{"formula": "Na2LiBi", "sg": "P63/mmc", "xc": "vdW-DF3-opt1", "ΔHf [eV/atom]": -0.47}
{"formula": "Ba₂LaSnS₅", "sg": "Cmc2₁, No. 36", "xc": "r2SCAN+rVV10", "density of states at the Fermi level [per eV per atom]": 0.055}
{"formula": "VMo", "sg": "Pm3̄m, No. 221", "xc": "optB88-vdW", "ΔHf [eV/atom]": -0.13}
{"formula": "Ca2BiVO6", "sg": "Cmc21", "case": "interstitial H", "xc": "HSE", "remark": "further charges may be stable", "E(+/0) - E_VBM [eV]": 2.96, "donor ionization energy (+/0) [eV]": 1.25, "acceptor ionization energy (0/−) [eV]": 3.17, "E_CBM - E(0/−) [eV]": 1.04}
{"formula": "CrMnFeAl", "sg": "R3m, No. 160", "xc": "r²SCAN", "absolute value of the nuclear quadrupole coupling constant of manganese [MHz]": 8.89, "frequency of the uppermost Mn NQR line [MHz]": 2.67, "iron electric field gradient (Vzz) [×10²¹ V/m²]": 3.10, "EFG asymmetry parameter η at the Fe site": 0.00, "aluminum electric field gradient (Vzz) [×10²¹ V/m²]": 0.36, "EFG asymmetry parameter η at the Al site": 0.00}
{"formula": "Sr₂AlRuO₆", "sg": "Fm3̄m, No. 225", "xc": "r²SCAN", "electron band mass [m_0]": 0.94}
{"formula": "K₂HgSiSe₄", "sg": "I4̄2m, No. 121", "xc": "r²SCAN", "wavenumber of the lowest-lying optical phonon at the Brillouin zone centre (negative if imaginary) [1/cm]": 33.96}
{"formula": "Nd2SiO4Se", "sg": "Pbcm", "case": "at 600 K", "xc": "r²SCAN", "median mean free path of heat carriers [nm]": 5.1, "median vg (heat carriers) [km s⁻¹]": 2.0, "median relaxation time τ of the heat carriers [ps]": 2.6}
{"formula": "Ba₃Ga₂Sb₄", "sg": "Pnma, No. 62", "xc": "HSEsol", "ΔHf [eV/atom]": -0.85}
{"formula": "MgHg2S3", "sg": "Cc", "xc": "HSE", "volume per atom [Å3/atom]": 24.8}
{"formula": "TaSi", "sg": "Cmcm", "xc": "GGA-PBEsol", "remark": "doubtful", "mean magnitude of the group velocity on the Fermi surface [10⁵ m/s]": 5.560}
{"formula": "Ba(OH)I·4H₂O", "sg": "P1̄, No. 2", "xc": "GW (G₀W₀@r2SCAN)", "calculated band gap [eV]": 6.38}
{"formula": "Cu3VO4", "sg": "I-42m", "case": "holes", "xc": "r2SCAN with spin–orbit coupling", "remark": "The undoped crystal's own electrons and holes change the coefficient by 10 μV/K or more up to 10²⁰ per cm³ at 600 K and up to 10²⁰ at 900 K, and the second set's often at heavier doping and lower temperature too. Those values, of which some even have their sign reversed, hang on the gap, and on giving electrons and holes the same relaxation time. r2SCAN usually makes a gap too narrow. HSE06 gives these bands a gap of 1.79 eV", "300 K Seebeck coefficient when doped to 1e+18 carriers per cubic centimeter [uV/K]": 709, "300 K Seebeck coefficient when doped to 1e+19 carriers per cubic centimeter [uV/K]": 514, "300 K Seebeck coefficient when doped to 1e+20 carriers per cubic centimeter [uV/K]": 318, "300 K Seebeck coefficient when doped to 1e+21 carriers per cubic centimeter [uV/K]": 141}
{"formula": "CuAg₆Au₅", "sg": "Immm, No. 71", "xc": "r²SCAN", "number of 3d electrons per copper atom in filled states": 9.8, "occupied Cu 3d band centre relative to EF [eV]": -2.35, "number of 4d electrons per silver atom in filled states": 9.9, "occupied Ag 4d band centre relative to EF [eV]": -4.71, "number of 5d electrons per gold atom in filled states": 9.8, "occupied Au 5d band centre relative to EF [eV]": -4.38}
{"formula": "Y₃AlC₃", "sg": "Pmma, No. 51", "xc": "r2SCAN+rVV10", "imaginary part of the dielectric constant due to interband transitions at 0.5 eV": 23, "imaginary part of the dielectric constant due to interband transitions at 0.75 eV": 22, "imaginary part of the dielectric constant due to interband transitions at 1 eV": 18, "imaginary part of the dielectric constant due to interband transitions at 1.25 eV": 15, "imaginary part of the dielectric constant due to interband transitions at 1.5 eV": 13, "imaginary part of the dielectric constant due to interband transitions at 2 eV": 11}
{"formula": "Zr₂CoPdSi₂", "sg": "C2/m, No. 12", "xc": "PET-OMat-S (machine-learned potential)", "ΔHf [eV/atom]": -0.84}